{"compound": "KH₂AsO₄", "space_group": "Cc", "method": "r²SCAN+rVV10", "unit-cell volume (32 atoms) [Å³]": 405.1}